At the SOGGA level, HgN2 (C2/m) (remark: doubtful) shows a unit cell volume of 139.6 Å³ and a number of atoms in the cell of 6.
According to r2SCAN meta-GGA, LuAlO3 (P3m1) has a unit cell volume (Z = 1) of 58.43 Å³ and a volume per atom of 11.69 Å³.
At the r2SCAN meta-GGA level, TaNi7 (P-6m2) shows a unit cell volume (8 atoms) of 90.08 Å³.
At the rSCAN level, MoV (Pm-3m) shows a unit cell volume of 28.54 Å³, a number of formula units Z of 1 and a volume per atom of 14.27 Å³.